Calculated properties

- Zr2PdAu3 intermetallic [P4mm, No. 99], neutral B at an interstitial site (B_i), calculated in a cell of 24 atoms: r2SCAN+SOC density of states within about 0.4 eV of the Fermi level 0.401 states/eV per atom
- HfCoPdIn intermetallic [F-43m, No. 216]: TM density of states within about 0.4 eV of the Fermi level 0.509 states/eV per atom, largest spin moment on one atom 1.390 μB